Computed values

* monoclinic GaCdCuS3 in Cm: r2SCAN optical dielectric constant 7.17, ε_ionic 3.17, index of refraction (n) 2.68, birefringence δ 0.051, reflectance R (hν < Eg) 0.208, electronic polarizability volume 19.9 Å³ per formula unit
* CaNiVO(PO4)2 in Pnma: HSE06 optical dielectric constant 3.20, index of refraction (n) 1.79, birefringence δ 0.026, reflectance R (hν < Eg) 0.080, electronic polarizability volume 16.7 Å³ per formula unit
* orthorhombic bromine nitrate in P2_12_12_1: HSE06 optical dielectric constant 3.27, index of refraction (n) 1.81, birefringence δ 0.753, reflectance R (hν < Eg) 0.083, electronic polarizability volume 7.84 Å³ per formula unit
* orthorhombic ZnCaSrSbAs in Cmc2_1: r2SCAN and r2SCAN+rVV10 optical dielectric constant 9.70, ε_ionic 7.05, index of refraction (n) 3.11, birefringence δ 0.110, reflectance R (hν < Eg) 0.264, electronic polarizability volume 23.8 Å³ per formula unit
* orthorhombic TbNiSO7H3 in Pnma: r2SCAN+U and HSE06 optical dielectric constant 2.88, ε_ionic 5.16, index of refraction (n) 1.70, birefringence δ 0.019, reflectance R (hν < Eg) 0.067, electronic polarizability volume 12.0 Å³ per formula unit
* tetragonal Sc2Cu2Ba3O5S2 in I4/mmm: r2SCAN optical dielectric constant 5.35, ε_ionic 16.7, index of refraction (n) 2.31, birefringence δ 0.109, reflectance R (hν < Eg) 0.157, electronic polarizability volume 33.0 Å³ per formula unit
* cubic TiMnBa2O6 in Fm-3m: HSE06, on the structure from r2SCAN+U optical dielectric constant 6.35
* HfTiO4 in I-4m2: r2SCAN (remark: has imaginary modes) optical dielectric constant 4.94, index of refraction (n) 2.22, birefringence δ 0.122, reflectance R (hν < Eg) 0.144, electronic polarizability volume 10.3 Å³ per formula unit, highest LO frequency of the IR-active modes 813 cm^-1; vs experiment: HfTiO4 (orthorhombic, Pbcn): refractive index = 2.2 (film, at 550 nm, annealed, XPS Hf:Ti 0.38:0.62)
* scheelite yttrium lithium fluoride: r2SCAN optical dielectric constant 2.24, ε_ionic 5.49, index of refraction (n) 1.50, birefringence δ 0.030, reflectance R (hν < Eg) 0.040, electronic polarizability volume 5.00 Å³ per formula unit; vs experiment: refractive index = 1.448 (at 1053 nm)
* orthorhombic magnesium tin nitride: r2SCAN optical dielectric constant 5.51, ε_ionic 4.04, index of refraction (n) 2.35, birefringence δ 0.076, reflectance R (hν < Eg) 0.162, electronic polarizability volume 7.99 Å³ per formula unit
* rhombohedral RuMgF6 in R-3: r2SCAN and HSE06 optical dielectric constant 2.39, ε_ionic 2.61, index of refraction (n) 1.54, birefringence δ 0.012, reflectance R (hν < Eg) 0.046, electronic polarizability volume 7.56 Å³ per formula unit
* orthorhombic GaFeMnO4 in Imma: HSE06 optical dielectric constant 4.51, index of refraction (n) 2.12, birefringence δ 0.025, reflectance R (hν < Eg) 0.129, electronic polarizability volume 9.87 Å³ per formula unit